DFT results

According to r2SCAN, La2MgZnS5(010) (Cmc21) (S-terminated, with S beneath) has a theoretical forbidden gap width at the crystal surface of 1.57 eV.
According to r2SCAN+U, the (110) surface of NbVO4 (C2/m) (ending in O over O and V) has a theoretical forbidden gap width at the crystal surface of 1.48 eV.
According to r2SCAN, Sm3MnAlS7(11-20) (P63) (terminated by half a layer of S, with S (out of SmS2), Sm, SmS (out of SmS2), half a layer of S and Sm beneath) (remark: 4f levels left out) has a theoretical forbidden gap width at the crystal surface of 1.51 eV.
According to r2SCAN, CuAuSe4(10-1) (P21/m) (Se-terminated, with 2 Se beneath) has a theoretical forbidden gap width at the crystal surface of 0.11 eV.
At the r2SCAN level, hexagonal perovskite Ba3LaRu2O9(0001) (terminated by half a layer of La, with 3 O beneath) shows a theoretical forbidden gap width at the crystal surface of 0.47 eV.
At the r2SCAN level, molybdenum dinitride(0001) (P-6m2) (N-terminated, with Mo beneath) shows a theoretical forbidden gap width at the crystal surface of 0.00 eV.
According to r2SCAN, SrZn2N2(10-11) (P-3m1) (Zn-terminated, with N beneath) has a theoretical forbidden gap width at the crystal surface of 0.94 eV.